Calculated properties

Q: What does ensemble Monte Carlo (on r2SCAN's valleys corrected by HSE06) give for LiInP [P-3m1]?
A: The drift velocity of electrons in an electric field of 100 kV/cm is 1.24 10⁷ cm/s.

Q: What does ensemble Monte Carlo (on r2SCAN's valleys corrected by HSE06) give for chalcopyrite SnBeP₂?
A: The drift velocity of electrons in an electric field of 100 kV/cm is 1.14 10⁷ cm/s.

Q: What does ensemble Monte Carlo (on r2SCAN's valleys corrected by HSE06) give for AlNa₃P₂ [Ibam] (remark: with couplings borrowed from higher states)?
A: The drift velocity of electrons in an electric field of 100 kV/cm is 0.54 10⁷ cm/s.